Within r2SCAN meta-GGA, BaSrCaMg (P4mm) is found to have a 11 component of the elastic stiffness tensor in Voigt notation of 24.1 GPa, a 12 component of the elastic stiffness tensor in Voigt notation of 8.1 GPa, a 13 component of the elastic stiffness tensor in Voigt notation of 13.9 GPa, a 33 component of the elastic stiffness tensor in Voigt notation of 16.1 GPa, a 44 component of the elastic stiffness tensor in Voigt notation of 14.4 GPa and a 66 component of the elastic stiffness tensor in Voigt notation of 13.1 GPa.

As6Fe7O24 (P-1) was studied in r²SCAN+U, where its DOS effective mass md* of the conduction band equals 13 m_e, its electron effective density of states (Nc) at 300 K equals 1.2e+21 per cm³, its CB1–CB2 separation within the CBM spin channel equals 0.08 eV, its valence-band density-of-states effective mass equals 23 m_e, its valence band effective density of states Nv at 300 K equals 2.7e+21 per cm³ and its ΔE to next VB (same spin) equals 0.00 eV.

Within r2SCAN meta-GGA, Cu3Ni2Ti2 (C2/m) is found to have a compression modulus of 171 GPa.

Within r2SCAN meta-GGA, aluminium (Al) (Pm-3n) is found to have a L* value of 97, a CIELAB a* of 0.00, a color parameter b* of 0.00 and a chroma C* of 0.00.

Ba2BiO6Sc (Fm-3m) was studied in WC, where its formation enthalpy equals -2.52 eV atom⁻¹.

Within DFT-LDA, FeTi4Zn(110) surface (P4/mmm) (8.3 Å thick layer) (remark: doubtful: it includes the strain energy of another functional's geometry) is found to have a surface energy per unit area of 2.45 J/m2.

Ag2O6TeZr (Fm-3m) was studied in r2SCAN meta-GGA, where its computed E_gap equals 2.27 eV.

Within r²SCAN with HSE06 band edges, B-site Be in BClO7Tm4 (P21/c) is found to have a zero-phonon line (ZPL) for electron capture at q = 0 of 5.38 eV, a reorganization energy for electron capture by the q = 0 defect of 1.31 eV, a ⟨ħω⟩ (e⁻ capture, initial q = 0) of 61 meV, a Huang–Rhys factor (lower bound) for electron capture in the 0 charge state of 21.6, a classical electron capture barrier for charge state 0 of 3.17 eV and an emission peak energy for radiative electron capture in charge state 0 of 4.08 eV.

Within r2SCAN meta-GGA, C3Sn3Ta2Y4 (C2/c) is found to have an average volume per atom of 19.5 A^3/atom.

C4H12F6N10Si (P-1) was studied in r²SCAN+rVV10, where its zz component of the Si electric-field-gradient tensor in its principal axis system equals -0.76 ×10²¹ V/m² and its electric field gradient asymmetry η at the silicon nucleus equals 0.92.

Holes in α-elemental tin was studied in r²SCAN with spin–orbit coupling (remark: The undoped crystal's own electrons and holes change the coefficient by 10 μV/K or more up to 10¹⁹ per cm³ at 300 K, up to 10²⁰ at 600 K and up to 10²⁰ at 900 K, and the second set's often at heavier doping and lower temperature too. Those values, of which some even have their sign reversed, hang on the overlap, and on giving electrons and holes the same relaxation time. r2SCAN can close a real gap. HSE06 gives these bands no gap), where its absolute Seebeck coefficient S(T = 900 K) at doping level N = 1e+18 cm⁻³ equals -92 μV/K, its absolute Seebeck coefficient S(T = 900 K) at doping level N = 1e+19 cm⁻³ equals -85 μV/K, its absolute Seebeck coefficient S(T = 900 K) at doping level N = 1e+20 cm⁻³ equals 7 μV/K and its absolute Seebeck coefficient S(T = 900 K) at doping level N = 1e+21 cm⁻³ equals 70 μV/K.

Within r²SCAN with HSE06 band edges, F on O's site in Na5Pr4Si4O16F (I-4) (site 8g at 0.2 0.77 0.05) (remark: 4f levels left out) is found to have an ε(1+/1−) − Ev of 5.01 eV and an Ec − ε(1+/1−) of 1.23 eV.

C4V3W (Pmm2) was studied in DFT (PBEsol) (remark: doubtful), where its bulk resistivity at room temperature equals 54.6 micro-ohm cm.

Within HSE06 hybrid DFT, AlGa2Sb3(001) surface (I-4m2) (top layer half a layer of Ga, then Sb and Al, from the bulk band edges) is found to have a surface electron affinity χ of 3.54 eV.

HfMnPtTi (P4mm) was studied in r²SCAN+rVV10, where its formation enthalpy equals -0.61 eV atom⁻¹.

Co2S4Zn (Fd-3m) (T = 300 K) was studied in r2SCAN meta-GGA, where its frequency below which phonons contribute 50% of κL equals 70 cm-1 and its frequency below which phonons contribute 90% of κL equals 179 cm-1.